Calculated properties

formula, symmetry, theory, result
CsSrP, No. 129, r2SCAN+rVV10, shear elastic modulus 9.3 GPa; tensile modulus 24.5 GPa; Poisson ratio 0.31; crystal density 3.65 g/cm³; bulk modulus 21.8 GPa; universal anisotropy index A^U 2.0
TaNb3Cr8, No. 156, r²SCAN, shear elastic modulus 74.1 GPa; tensile modulus 202 GPa; Poisson ratio 0.36; crystal density 8.80 g/cm³; bulk modulus 247 GPa; universal anisotropy index A^U 0.18
CaIn5O8, F-43m, r²SCAN, shear elastic modulus 41.5 GPa; tensile modulus 113 GPa; Poisson ratio 0.36; crystal density 6.18 g/cm³; bulk modulus 139 GPa; universal anisotropy index A^U 0.46
ScHfPd6, No. 123, r²SCAN, shear elastic modulus 83.2 GPa; tensile modulus 216 GPa; Poisson ratio 0.30; crystal density 11.4 g/cm³; bulk modulus 177 GPa; universal anisotropy index A^U 0.34
ScMgCu2, No. 194, r²SCAN, shear elastic modulus 36.7 GPa; tensile modulus 96.5 GPa; Poisson ratio 0.31; crystal density 4.93 g/cm³; bulk modulus 86.2 GPa; universal anisotropy index A^U 0.11
NaAt, Fm-3m, r2SCAN+rVV10, shear elastic modulus 9.6 GPa; tensile modulus 24.3 GPa; Poisson ratio 0.26; crystal density 5.42 g/cm³; bulk modulus 17.2 GPa; universal anisotropy index A^U 0.68
ZrRhGe, No. 62, r2SCAN+rVV10, shear elastic modulus 90 GPa; tensile modulus 231 GPa
Ce(IO3)2F2, Pna21, r²SCAN, shear elastic modulus 16.3 GPa; tensile modulus 43.8 GPa; Poisson ratio 0.35; crystal density 5.24 g/cm³; bulk modulus 46.0 GPa; universal anisotropy index A^U 1.5